formula; space group; system; functional; E_vac − E_F [eV]
tetragonal ScAgAl₂ (111); No. 123; -; r²SCAN; 3.77
tetragonal PtAuCuIn (100); No. 119; 8.0 Å thick film; HSE; 4.31